Task: estimate the r2SCAN result for Ga8C in P2_1, No. 4.
Answer: cell volume 1352 Å³, number of atoms in the cell 72 and volume per atom 18.78 Å³

Task: estimate the r2SCAN result for ZrB3 in P6_3/mmc, No. 194.
Answer: unit-cell volume 177.3 Å³, number of atoms in the cell 16 and volume per atom 11.08 Å³

Q: What does HSE06 give for CaZn2P2 in P-3m1?
A: The cell volume (Z = 1) is 96.61 Å³.

Q: What does r2SCAN give for KIO3 in R3c, No. 161?
A: The unit cell volume (hexagonal axes, 30 atoms) is 533.1 Å³ and the volume per atom is 17.77 Å³.

Q: What does r2SCAN give for L12 PdCu3 in Pm-3m?
A: The cell volume is 49.51 Å³, the number of atoms in the cell is 4 and the volume per atom is 12.38 Å³.

Task: estimate the HSE06 result for Na2LiCoH6 in P-3m1, No. 164.
Answer: unit cell volume (10 atoms) 104.9 Å³

Task: estimate the PET-OMat-S (machine-learned potential) result for Sr2Ir3Rh in R-3m.
Answer: unit cell volume (hexagonal axes, Z = 3) 349.6 Å³

Q: What does r2SCAN give for Ag4F3 in Amm2, No. 38?
A: The cell volume V (Z = 2) is 203.4 Å³.

Task: estimate the r2SCAN result for AgBi2PSe2 in I-4m2, No. 119.
Answer: unit cell volume 390.6 Å³ and number of formula units Z 2

Task: estimate the r2SCAN result for LaSeS in P2_1/c, No. 14.
Answer: volume of the unit cell 301.6 Å³, number of formula units Z 4 and volume per atom 25.13 Å³

Q: What does r2SCAN give for ordered Sn0.25Si0.25Ge0.5 in P-4m2, No. 115?
A: The volume of the unit cell is 99.31 Å³, the number of atoms in the cell is 4 and the volume per atom is 24.83 Å³.

Task: estimate the r2SCAN result for WSnSi in Cm, No. 8.
Answer: cell volume (Z = 8) 396.7 Å³

Q: What does PBEsol give for VMo2GeSi5 in Cm, No. 8?
A: The cell volume V (18 atoms) is 240.3 Å³.

Q: What does r2SCAN give for MgBeSi in P6_3/mmc, No. 194?
A: The unit cell volume is 92.64 Å³, the number of atoms in the cell is 6 and the volume per atom is 15.44 Å³.

Task: estimate the r2SCAN result for B2 ScRu in Pm-3m.
Answer: unit cell volume 32.56 Å³ and number of atoms in the cell 2

Task: estimate the optPBE-vdW result for ordered CsCuClI0.5Br0.5 in Amm2, No. 38.
Answer: volume of the conventional unit cell (16 atoms) 525.1 Å³